DFT results

With r²SCAN, we obtain for chalcopyrite-type LiPN$_{2}$ a P 3p orbital occupancy per atom of 1.5, an occupied P 3p band center relative to the valence band maximum of -6.33 eV, a N 2p orbital occupancy per atom of 4.5 and an occupied N 2p band center relative to the valence band maximum of -2.94 eV.